DFT results

r2SCAN predicts that NaSr₃Gd(PO₄)₃F in P3̄, #147 has a field gradient Vzz (P) of 1.05 ×10²¹ V/m², a field gradient's asymmetry (P) of 0.74, a field gradient Vzz (F) of -0.71 ×10²¹ V/m² and a field gradient's asymmetry (F) of 0.00.

PBEsol gives AuSbSe in C2/m, #12 an energy of formation of -0.10 eV/atom.

r2SCAN predicts that Hf₅Ga in Cmmm, #65 has an interband ε2 (3 eV) of 15 and an interband ε2 (5 eV) of 10.

r2SCAN gives Sr₂Pd₆AlAs in R3̄m, #166 a volume of 21.1 Å³/atom.

linear response in r²SCAN predicts that Zr₅Al₃ in P3̄m1, #164 (spin-orbit: if heavy) has an electron-phonon coupling λ of 0.54.

r2SCAN predicts that NbAuIn₂ in P4/mmm, #123 has an interband ε2 (0.5 eV) of 20, an interband ε2 (0.75 eV) of 14, an interband ε2 (1 eV) of 13, an interband ε2 (1.25 eV) of 12, an interband ε2 (1.5 eV) of 16 and an interband ε2 (2 eV) of 16.

SevenNet-0 (machine-learned potential) gives LuAlB2O6 in R-3 a bulk modulus of 165 GPa.

r²SCAN+rVV10 predicts that CsYbS2 in R-3m has a permittivity at 633 nm (ε1) of 4.3 and a permittivity at 633 nm (ε2) of 1.1.

r²SCAN+rVV10 predicts that Ge₂TeSe₆ in C2/m, #12 ((010) biaxial strain, ε = -0.8%) has a longest distance from Te to its first shell of neighbours of 2.769 Å and a strain normal to the (010) plane of 0.359 %.

r2SCAN predicts that LiBa2Al(CN2)4 in P212121 has a field gradient Vzz (Li) of -0.038 ×10²¹ V/m², a field gradient's asymmetry (Li) of 0.96, a quadrupole coupling size (Li) of 0.037 MHz, a highest NQR line (Li) of 0.021 MHz, a field gradient Vzz (Al) of -0.79 ×10²¹ V/m² and a field gradient's asymmetry (Al) of 0.81.

r²SCAN with HSE06 band edges gives Ti on Al's site in Ca3Al3NbSi2O14 in P321 a unpaired electrons (charge +1) of 0.00 and a unpaired electrons (charge 0) of 1.

r2SCAN gives Bi₁₄WO₂₄ in P1, #1 a depth of the self-trapped electron's level of 1.37 eV and an electron self-trapping energy of 0.14 eV.